DFT results

tetragonal TiAlC2 (space group No. 123) by r²SCAN -> unit cell volume 39.90 Å³, number of atoms in the cell 4